DFT results

* BaMnAgP (P4/nmm): r2SCAN + SOC magnetic anisotropy energy (MAE) 0.090 meV per magnetic atom
* Sr₂MnTiO₆ (P4/mmm): r2SCAN + SOC magnetic anisotropy energy (MAE) 0.019 meV per magnetic atom